Computed values

We ran HSE06 on a Sn dopant on an In site (SnIn) in cubic InP (F$\bar{4}$3m, No. 216) (remark: further charges may be stable) and found that its transition level below conduction band (+1/0) is 0.00 eV.
When a Li interstitial (Li$_\text{i}$) in cassiterite (SnO$_{2}$) is calculated with r²SCAN with HSE06 band edges, the transition level below conduction band (+1/0) is 0.02 eV.
We ran r²SCAN+rVV10 with HSE06 band edges on a F dopant on an O site (FO) in Ba$_{2}$OTe (P4/nmm, No. 129) (remark: further charges may be stable) and found that its transition level below conduction band (+1/0) is 0.02 eV.
When a Li dopant on a Sn site (LiSn) in β-SnS (Cmcm, No. 63) is calculated with r²SCAN+rVV10 with HSE06 band edges (remark: By its imaginary polar vibration the perfect crystal would distort at 0 K, and these numbers are for the undistorted form), the transition level below conduction band (0/-1) is 0.56 eV.
When antisite Ti on the Zr sublattice (TiZr) in Pb$_{2}$ZrTiO$_{6}$ (P4mm, No. 99) is calculated with r²SCAN with HSE06 band edges (remark: further charges may be stable), the transition level below conduction band (+4/0) is 3.29 eV, the transition level above valence band (0/-1) is 3.07 eV and the transition level below conduction band (0/-1) is 0.40 eV.
When an Al dopant on a Hf site (AlHf) in HfTiO$_{4}$ (P$\bar{1}$, No. 2) is calculated with r²SCAN with HSE06 band edges, the transition level below conduction band (+3/+2) is 4.89 eV, the transition level above valence band (+2/+1) is 0.78 eV, the transition level below conduction band (+2/+1) is 4.13 eV, the transition level above valence band (+1/-1) is 1.23 eV and the transition level below conduction band (+1/-1) is 3.68 eV.
When the vanadium self-interstitial in tetragonal LaVO$_{4}$ is calculated with r²SCAN with HSE06 band edges, the transition level below conduction band (+5/+4) is 4.17 eV, the transition level above valence band (+4/+2) is 1.76 eV and the transition level below conduction band (+4/+2) is 2.82 eV.
When a vacancy on the Lu sublattice (VLu) in tetragonal scheelite LuNbO$_{4}$ is calculated with HSE06 (remark: further charges may be stable), the transition level below conduction band (+3/+2) is 4.65 eV, the transition level below conduction band (+2/+1) is 4.11 eV, the transition level above valence band (+1/-1) is 1.34 eV and the transition level below conduction band (+1/-1) is 4.01 eV.
When a Mn dopant on a Ca site (MnCa) in larnite (Ca$_{2}$SiO$_{4}$) (site 4e at 0.02 0.0 0.3) is calculated with r²SCAN with HSE06 band edges (remark: further charges may be stable), the transition level below conduction band (+2/+1) is 5.96 eV, the transition level above valence band (+1/0) is 2.03 eV, the transition level below conduction band (+1/0) is 4.61 eV, the transition level above valence band (0/-3) is 6.29 eV and the transition level below conduction band (0/-3) is 0.35 eV.
We ran r²SCAN with HSE06 band edges on a Cu dopant on a Li site (CuLi) in beta-Li$_{3}$PO$_{4}$ (site 2a at 0 0.16 0) (remark: further charges may be stable) and found that its transition level below conduction band (+2/+1) is 7.87 eV, its transition level above valence band (+1/0) is 2.58 eV, its transition level below conduction band (+1/0) is 5.43 eV, its transition level above valence band (0/-2) is 7.31 eV and its transition level below conduction band (0/-2) is 0.70 eV.
When a F dopant on an O site (FO) in CsNbB$_{2}$O$_{6}$ (Pmn2$_{1}$, No. 31) (site 2a at 0 0.94 0.39) is calculated with HSE06 (remark: further charges may be stable), the transition level below conduction band (+1/0) is 0.96 eV.
When a Fe dopant on a Mg site (FeMg) in SrMg$_{2}$N$_{2}$ (P$\bar{3}$m1, No. 164) is calculated with r²SCAN with HSE06 band edges, the transition level below conduction band (+4/+3) is 2.80 eV, the transition level below conduction band (+3/+2) is 2.73 eV, the transition level above valence band (+2/+1) is 0.39 eV and the transition level below conduction band (+2/+1) is 2.52 eV.
We ran r²SCAN with HSE06 band edges on a vanadium dopant on a Zn site in CaZnOS (P6$_{3}$mc, No. 186) (remark: further charges may be stable) and found that its transition level below conduction band (+3/+2) is 3.99 eV, its transition level above valence band (+2/+1) is 0.75 eV, its transition level below conduction band (+2/+1) is 3.30 eV, its transition level above valence band (+1/0) is 2.64 eV and its transition level below conduction band (+1/0) is 1.40 eV.